Simulation summary

Heusler MnRu₂Si; PBEsol (remark: not the ground state); unit cell volume: 199.9 Å³; number of atoms in the cell: 16; volume per atom: 12.49 Å³
NaCu₂N in P4/mmm; MACE-MPA-0 (machine-learned potential); unit cell volume (Z = 1): 67.91 Å³; volume per atom: 16.98 Å³
CNI in R3m; r²SCAN+D4; unit cell volume (hexagonal axes): 233.1 Å³; number of atoms in the cell: 9; volume per atom: 25.90 Å³
Ti₃Ta₂NbMn₃Ru₃ in Cmm2; PET-OMat-S (machine-learned potential); unit cell volume (Z = 2): 349.8 Å³
Li8Ag in I4/mmm; r²SCAN; unit cell volume: 338.9 Å³; number of atoms in the cell: 18
alpha-quartz SiO2 in P3221; PBE; unit cell volume (Z = 3): 117.0 Å³; volume per atom: 13.00 Å³
WAl₅ in P6₃22; WC; unit cell volume (Z = 2): 182.9 Å³
Ag₇CuMnGa₇O₈S₈ in P1; r²SCAN; unit cell volume (Z = 1): 588.5 Å³